Simulation summary

Ru$_3$Zr$_2$Si (ruthenium zirconium silicide) (P$\bar{3}$m1, No. 164)
functional: DFT-r2SCAN
average volume per atom: 16 A^3/atom